Simulation summary

Task: estimate the r2SCAN result for tetragonal Ti2Pt2GaSb (I-42d, no. 122).
Answer: average volume per atom 18.8 Å^3/atom